DFT results

* Gd<sub>2</sub>B<sub>3</sub>C<sub>2</sub> [Cmmm, orthorhombic], [001] axis strained by +1.5%, remaining dimensions unchanged: PBEsol+U electronic density of states near the Fermi level (within about 0.2 eV) 0.291 states/eV per atom, spin polarization P close to the Fermi level -3.25 %, maximum local spin moment 6.922 Bohr magnetons